Within AMSET without the carriers' screening of phonons (r2SCAN's bands fitted to HSE06's, with spin-orbit coupling), Nb4MgSe8 (F-43m) (temperature: 600, bands: hse06, carriers: holes, doping: 19) is found to have a p-type Seebeck coefficient S (10¹⁹ cm⁻³, 600 K, AMSET) of 574 μV/K, an AMSET-calculated p-type power factor maximized over carrier concentration at 600 K of 6.9 μW/(cm K²), a doping-optimised p-type AMSET power factor along the most favourable axis at 600 K of 6.9 μW/(cm K²), a p-type power factor anisotropy at 600 K (AMSET, best-axis peak over worst-axis value at the same doping) of 1.0 and a p-type zT_max at 600 K for an assumed κ_lat of 0.37.